crystal; space group; case; method; result
delta-AuSn; P63/mmc; neutral Sn vacancy, Sn-rich; r²SCAN; E_f 0.95 eV
rhombohedral CdRb4Br6(10-11) surface; R-3c, rhombohedral; terminated by half a layer of Cd over Br; r²SCAN+rVV10; "occupied surface-state energy relative to the VBM 0.99 eV; mean of the two principal surface stresses (tension positive) 0.1 N/m"
rhombohedral MgSrS2O8; R-3, rhombohedral; -; PBE0+SOC; theoretical band-gap energy 8.97 eV
hexagonal Co3N; P6322, hexagonal; 300 K; r²SCAN; "frequency at which the normalised accumulated lattice thermal conductivity reaches 50% 112 1/cm; frequency at which the normalised accumulated lattice thermal conductivity reaches 90% 199 1/cm"